r2SCAN+rVV10 predicts that GdPo [P-6m2] has an average Bader charge of Gd of 1.29 e and an average Bader charge of Po of -1.29 e.
HSE06 with spin-orbit coupling where it matters, over all directions predicts that BeGaNS [R3m] has a CBM effective mass of 0.37 m₀.
r2SCAN+rVV10 predicts that TlScTe2 [P63/mmc] has an energy spacing of the two uppermost valence bands of 0.70 eV.
DFT-r2SCAN gives a (111)-oriented surface of ZrReSi [P4/nmm] a work function of 4.42 eV.
HSE06 + spin-orbit coupling predicts that hole carriers in AgVF6 [C2/m] has a Seebeck coefficient at 900 K and a carrier concentration of 1e+18 cm⁻³ of 844 μV/K, a Seebeck coefficient at 900 K and a carrier concentration of 1e+19 cm⁻³ of 645 μV/K, a Seebeck coefficient at 900 K and a carrier concentration of 1e+20 cm⁻³ of 447 μV/K and a Seebeck coefficient at 900 K and a carrier concentration of 1e+21 cm⁻³ of 252 μV/K.
r2SCAN+rVV10 gives TlLaSnCl6 [P-31c] an average Bader charge of Tl of 0.79 e, an average Bader charge of La of 2.11 e, an average Bader charge of Sn of 1.36 e and an average Bader charge of Cl of -0.71 e.
r2SCAN+rVV10 gives the (102) surface of (SF3)(BF4) [P-4] an E_surf of 0.08 J/m^2.
HSE06, as a correction to r2SCAN+rVV10 predicts that the (11-20) surface of ZnInAsSe [R3m] has a surface IP_HSE06 of 5.30 eV and a surface hybrid-functional (HSE06) electron affinity at the most stable facet of 4.20 eV.